| Crystal | Symmetry | Case | experiment | Theory | Remark | Result |
|---|---|---|---|---|---|---|
| Co3NiAl4 | P3m1 | - | - | v2-sregTM | - | net spin moment 0.56 μ_B/atom |
| I4MgPb | C2/m | - | - | HSE06 | - | calculated direct band gap 3.50 eV; calculated band-gap energy (incl. SOC) 2.52 eV; calculated smallest direct gap including spin–orbit coupling (SOC) 2.72 eV |
| AlLiMgO3 | Imm2 | - | - | r2SCAN | - | calculated density 3.55 g cm⁻³; signed distance to the hull of all other phases (positive above) 46 meV per atom; cohesive energy 5.49 eV per atom |
| NbSeSi | P4/nmm | 2D form, 3 layers | - | rVV10 | - | density of states N(E) averaged over approximately EF ± 0.2 eV 0.450 states/eV per atom |
| 2H-tungsten(IV) sulfide | P63/mmc | H_i-H_i associate | - | HSE06 | shallow levels aren't counted | equilibrium charge state over the whole gap 0 e |
| CrMnFe6 | R-3m | - | - | r2SCAN | - | net spin moment 2.02 μ_B/atom |
| chalcopyrite AgAlSe2 | I-42d | interstitial Se | - | HSE06 | - | donor level (0/+1) above Ev 0.30 eV; donor level (0/+1) below Ec 2.00 eV; transition level (-2/0) above Ev 2.17 eV; transition level (-2/0) below Ec 0.14 eV |
| orthorhombic calcium dibromide | - | - | formation enthalpy = -682.8 kJ/mol | MS2 | - | ΔHf -2.15 eV per atom |
| AcOs2Si2 | I4/mmm | - | - | r2SCAN | - | average interband dielectric loss factor ε″ over the 800–2500 nm band 20 |
| C2Cl4N3P | Cmcm | at 2 GPa | - | HSE06+D3 | - | unit cell dimension a 6.789 angstrom; lattice parameter b 12.57 angstrom; lattice constant c 8.349 angstrom; calculated density 2.227 g cm⁻³; mean NN distance 1.548 angstrom; d_min(P–first shell) 1.607 angstrom |
| L12 Pd3Sn | Pm-3m | - | - | r2SCAN | - | abs. cross section per particle volume (small sphere in water, 400–700 nm) 13 μm²/μm³; abs. cross section per particle volume (small sphere in water, 700–1350 nm) 2.4 μm²/μm³ |
| ordered Mg0.25Cd0.75S | R3m | -3% biaxial strain in the (10-10) plane | - | HISS | - | calculated minimum vertical band gap 2.918 eV; ΔE vs. the undeformed cell 12.47 meV per atom; mean in-plane normal stress in the tension-positive convention -2.709 GPa |
| CsTlCaCl6 | P312 | - | - | r2SCAN+rVV10 | - | calculated direct band gap 3.02 eV; calculated band-gap energy (incl. SOC) 3.00 eV |
| Nb6TaTi8 | R-3 | - | - | r2SCAN | - | C15 4.1 GPa |
| SrMoWS6 | C2 | - | - | r2SCAN | - | V/N 23.8 Å3/atom |
| AlB2-type zirconium boride | - | - | density = 6.09 g/cm³ (AlB2 type, X-ray density), cohesive energy = 484.15 kcal/mol, or 6.9983 eV per atom (derived from the formation enthalpy) | r2SCAN | - | calculated density 6.07 g cm⁻³; cohesive energy 7.09 eV per atom; DOS at the Fermi level 0.092 per eV per atom |